First-principles data

formula, symmetry, case, method, conduction band edge spin splitting (G0W0 on r2SCAN+U) [eV], quasiparticle spin splitting of the VB edge in r²SCAN+U-based G_0W_0 [eV]
NaV2O4, "C2/c, no. 15", start: r²SCAN+U, G0W0@r2SCAN+U, 0.52, 2.95